## AmRa2B6O12 (R-3)
r2SCAN results
unit cell volume (hexagonal axes, 63 atoms): 868.8 Å³
volume per atom: 13.79 Å³

## NbSi4C5 (P3m1)
PET-OMat-S (machine-learned potential) results
unit cell volume (Z = 1): 112.7 Å³
volume per atom: 11.27 Å³

## Zn13Ni (C2/m)
HSEsol results
volume of the conventional unit cell (28 atoms): 388.0 Å³

## Ga5CoY (P4/mmm)
MACE-MPA-0 (machine-learned potential) results
unit cell volume: 122.4 Å³
number of atoms in the cell: 7

## Fe2RuCr (P4/mmm)
BEEF-vdW results
remark: doubtful
unit cell volume (Z = 1): 49.53 Å³

## Bi2CdS4 (R-3m)
r2SCAN+D3(BJ) results
unit cell volume (hexagonal axes, 21 atoms): 510.1 Å³
volume per atom: 24.29 Å³

## HgK2Se (Fm-3m)
vdW-DF results
volume of the unit cell: 520.4 Å³
number of atoms in the cell: 16
volume per atom: 32.52 Å³

## ZnMo24Si7 (Im-3)
r2SCAN results
conventional cell volume (Z = 2): 934.4 Å³

## NaAsS2 (Pm)
WC results
unit cell volume (Z = 1): 87.67 Å³

## Sn6S2Se3Te (P2/m)
r2SCAN results
unit-cell volume: 324.4 Å³
number of atoms in the cell: 12

## antifluorite K2Se (Fm-3m)
WC results
volume of the conventional unit cell: 435.5 Å³
number of atoms in the cell: 12

## KTlH2S2 (I4/m)
r2SCAN results
cell volume: 508.3 Å³
number of atoms in the cell: 24

## L12 TaCo3 (Pm-3m)
PBE results
cell volume V (4 atoms): 47.88 Å³

## ZnIrSc4 (F-43m)
r2SCAN results
unit cell volume: 1956 Å³
number of atoms in the cell: 96

## Fe3VTa2 (R-3m)
r2SCAN results
remark: doubtful
unit cell volume (hexagonal axes, Z = 3): 247.6 Å³

## ilmenite nickel titanate
PBEsol results
remark: not the ground state
volume of the conventional unit cell (hexagonal axes): 293.7 Å³
number of formula units Z: 6
volume per atom: 9.790 Å³